With r²SCAN+rVV10, we obtain for CsBiIn2Br6 (R3) an energy above the convex hull of 134 meV atom⁻¹, a cohesive energy Ec of 2.74 eV per atom, a volumetric mass density of 4.38 g/cm3 and an energy of formation including the spin-orbit interaction of -0.955 eV per atom.
Calculations on rhombohedral AuY8Ge3Te4 (R-3m, rhombohedral) with r²SCAN+rVV10 yield an electron occupation of the 4d subshell per yttrium atom of 2.0, a centre of gravity of the occupied Y 4d states with respect to the Fermi energy of -2.64 eV, an electron occupation of the 5d subshell per gold atom of 9.6, a centre of gravity of the occupied Au 5d states with respect to the Fermi energy of -5.28 eV, an electron occupation of the 4s subshell per germanium atom of 1.4 and a centre of gravity of the occupied Ge 4s states with respect to the Fermi energy of -8.12 eV.